| compound | symmetry | system | theory | remark | result |
|---|---|---|---|---|---|
| CuAlSeS | P-4 | - | r2SCAN | - | electron band mass 0.20 mₑ |
| Na₃Ti₈O₁₆ | Pm, no. 6 | - | r2SCAN | - | shear modulus G 79 GPa; E 201 GPa |
| URhGa₅ | P4/mmm, no. 123 | - | LDA | - | cell volume per atom 16.9 A^3/atom |
| Hf₂ZnIn | P4/mmm, no. 123 | (110) face, 10.7 Å film | MS-PBEl | doubtful: it includes the strain energy of another functional's geometry | surface formation energy 1.54 J/m2 |